DFT results

According to r2SCAN+rVV10, for the best-conducting or the mean polarisation, Ba2F2Te4Y3 (P-3m1, #164) has a lowest plasmon energy (best-conducting or mean polarization) of 1.81 eV.
At the r2SCAN, for the best-conducting or the mean polarisation level, PaHfCo2 (I4/mmm) (remark: above a zero of ε1 at 0.97 eV that is too damped to count) shows a lowest plasmon energy (best-conducting or mean polarization) of 16.30 eV.
At the r2SCAN+rVV10, for the best-conducting or the mean polarisation level, IrLa4Se3 (R-3m, #166) (remark: above a zero of ε1 at 1.67 eV that is too damped to count) shows a lowest plasmon energy (best-conducting or mean polarization) of 11.39 eV.
At the r2SCAN, for the best-conducting or the mean polarisation level, TaSb2 (tantalum diantimonide) (C2/m, #12) (remark: above a zero of ε1 at 0.21 eV that is too damped to count) shows a lowest plasmon energy (best-conducting or mean polarization) of 18.20 eV.
According to r2SCAN, for the best-conducting or the mean polarisation, AsSeTh (P4/nmm, #129) (remark: above a zero of ε1 at 1.87 eV that is too damped to count) has a lowest plasmon energy (best-conducting or mean polarization) of 17.34 eV.